Sc$_4$Ru$_2$CuIn [R-3m]
functional: r2SCAN
mean Bader basin volume (Sc): 10.9 Å³
mean Bader basin volume (Ru): 27.2 Å³
mean Bader basin volume (Cu): 19.6 Å³
mean Bader basin volume (In): 24.5 Å³

CoPt$_3$Ni$_4$ [Imm2], (100) plane strained biaxially by +1%
functional: PET-OMat-S (machine-learned potential)
energy relative to the unstrained cell: 1.911 meV/atom
mean in-plane stress, positive in tension: 2.337 GPa

Hf2AlBi3 [P-4m2]
functional: r2SCAN
colour CIELAB (L*): 76
colour CIELAB (a*): -3
colour CIELAB (b*): -1
colour CIELAB (C*): 4

ZnMn4F10 [R-3m]
functional: r²SCAN+U
electron density of states mass: 0.56 m_e
effective density of conduction states at 300 K: 1.1e+19 per cm³
distance to the next conduction band of its spin: 0.76 eV
hole mass: 9.6 m_e
hole density of states mass: 14 m_e
effective density of valence states at 300 K: 1.3e+21 per cm³